Crystal & Symmetry & Method & Spin splitting at the top of the valence band with the HSE06 hybrid functional [meV] & Valley splitting at the valence band maximum (HSE06) [meV] \\
\hline
Hg2PbSeS2 & C2 & HSE06 with spin-orbit coupling & 36 & 0.000 \\